DFT results

BaAuSn<sub>2</sub> (Cmcm) by r2SCAN meta-GGA => average atomic basin volume of barium from Bader analysis 29.2 Å³, average atomic basin volume of gold from Bader analysis 27.5 Å³, average atomic basin volume of tin from Bader analysis 29.8 Å³
Cu<sub>2</sub>InTe<sub>3</sub> (Cc) by r²SCAN+rVV10 => average atomic basin volume of copper from Bader analysis 16.7 Å³, average atomic basin volume of indium from Bader analysis 24.2 Å³, average atomic basin volume of tellurium from Bader analysis 36.5 Å³
TiTa5Nb2 (I4/mmm) by r2SCAN meta-GGA => average atomic basin volume of titanium from Bader analysis 11.4 Å³, average atomic basin volume of tantalum from Bader analysis 19.4 Å³, average atomic basin volume of niobium from Bader analysis 17.3 Å³
Nb<sub>2</sub>WCr (P4/mmm) by r2SCAN meta-GGA => average atomic basin volume of niobium from Bader analysis 15.2 Å³, average atomic basin volume of tungsten from Bader analysis 19.7 Å³, average atomic basin volume of chromium from Bader analysis 14.0 Å³